Calculated properties

ferroelectric orthorhombic HfO2; PET-OMat-S (machine-learned potential); cell volume (Z = 4): 135.0 Å³; volume per atom: 11.25 Å³
KYSiSe4 (No. 4); r²SCAN+rVV10; cell volume: 383.7 Å³; number of atoms in the cell: 14
PbAuF4 (P-1); r²SCAN+rVV10; cell volume (12 atoms): 190.2 Å³
MgHfSi (No. 194); MACE-MPA-0 (machine-learned potential); cell volume (6 atoms): 105.3 Å³
CdCoO2 (P4/mmm); PET-OMat-S (machine-learned potential); cell volume (4 atoms): 48.11 Å³; volume per atom: 12.03 Å³
blue gold (AuIn2); MACE-MPA-0 (machine-learned potential); cell volume (12 atoms): 300.1 Å³
C12H16O3S (P21); r²SCAN+rVV10; cell volume: 556.8 Å³; number of formula units Z: 2
Sr2La2Bi3 (No. 199); r²SCAN+rVV10; cell volume: 992.3 Å³; number of formula units Z: 4
enargite-type Cu3PS4; PBE; cell volume (16 atoms): 281.8 Å³; volume per atom: 17.61 Å³
V2WCr (No. 71); r2SCAN; cell volume (Z = 2): 107.0 Å³
Cu3MnGa2Se6 (No. 43); r2SCAN; cell volume: 2110 Å³; number of formula units Z: 8
SrIrF6 (R-3); SevenNet-l3i5 (machine-learned potential); cell volume (hexagonal axes, 24 atoms): 480.0 Å³
LiGeN (No. 186); PBEsol; cell volume (6 atoms): 71.66 Å³
Sn2Pt3S5Se5 (No. 156); r²SCAN+D3(BJ); cell volume: 323.3 Å³; number of formula units Z: 1
AlSb; PBE+D3(BJ); cell volume (8 atoms): 233.4 Å³
Mg3TaPd4 (No. 123); r2SCAN; cell volume: 125.7 Å³; number of atoms in the cell: 8; volume per atom: 15.72 Å³